- AgLuAu2Cl6 (space group P-1): r²SCAN conventional cell volume 259.7 Å³, number of atoms in the cell 10
- Pd2Cd (space group C2/m): BEEF-vdW conventional cell volume 207.7 Å³, number of atoms in the cell 12, volume per atom 17.31 Å³